Computed values

CsKSn2Sb2 (P3m1) by r2SCAN+rVV10 => quadrupole coupling size (K) 0.822 MHz, highest NQR line (K) 0.411 MHz